Computed values

Pt8Rh2Fe (space group C2/m) by DFT-r2SCAN (remark: metallic, and in good metals electrons carry most of the heat) => B/G 2.65, longitudinal elastic wave velocity (vl) 4.53 km s⁻¹, shear wave velocity 2.27 km s⁻¹, average acoustic velocity 2.55 km s⁻¹, θ_Debye 309 K, κ_min 0.84 W m-1 K-1
CuTmB5O10 (space group Ibam) by DFT-r2SCAN => B/G 2.16, longitudinal elastic wave velocity (vl) 7.10 km s⁻¹, shear wave velocity 3.80 km s⁻¹, average acoustic velocity 4.24 km s⁻¹, θ_Debye 592 K, κ_min 1.8 W m-1 K-1
La6Ag2Zn (space group P-3m1) by DFT-r2SCAN (remark: metallic, and in good metals electrons carry most of the heat) => B/G 2.64, longitudinal elastic wave velocity (vl) 2.99 km s⁻¹, shear wave velocity 1.50 km s⁻¹, average acoustic velocity 1.68 km s⁻¹, θ_Debye 160 K, κ_min 0.34 W m-1 K-1
AuPd3Ca2Si4 (space group P-4m2) by DFT-r2SCAN (remark: metallic, and in good metals electrons carry most of the heat) => B/G 2.50, longitudinal elastic wave velocity (vl) 5.11 km s⁻¹, shear wave velocity 2.61 km s⁻¹, average acoustic velocity 2.92 km s⁻¹, θ_Debye 334 K, κ_min 0.85 W m-1 K-1
Cd4NaAs3 (space group R-3m) by DFT-r2SCAN => B/G 1.93, longitudinal elastic wave velocity (vl) 3.41 km s⁻¹, shear wave velocity 1.89 km s⁻¹, average acoustic velocity 2.10 km s⁻¹, θ_Debye 215 K, κ_min 0.47 W m-1 K-1
Ca6As3O2 (space group I4/mmm) by DFT-r2SCAN (remark: metallic, and in good metals electrons carry most of the heat) => B/G 1.85, longitudinal elastic wave velocity (vl) 5.55 km s⁻¹, shear wave velocity 3.11 km s⁻¹, average acoustic velocity 3.47 km s⁻¹, θ_Debye 366 K, κ_min 0.83 W m-1 K-1
Pt2Ca3Si4 (space group C2/m) by DFT-r2SCAN (remark: metallic, and in good metals electrons carry most of the heat) => B/G 1.88, longitudinal elastic wave velocity (vl) 5.16 km s⁻¹, shear wave velocity 2.88 km s⁻¹, average acoustic velocity 3.20 km s⁻¹, θ_Debye 346 K, κ_min 0.80 W m-1 K-1
Cu2ZnSiTeS3 (space group Cm) by DFT-r2SCAN => B/G 2.22, longitudinal elastic wave velocity (vl) 5.12 km s⁻¹, shear wave velocity 2.72 km s⁻¹, average acoustic velocity 3.04 km s⁻¹, θ_Debye 334 K, κ_min 0.80 W m-1 K-1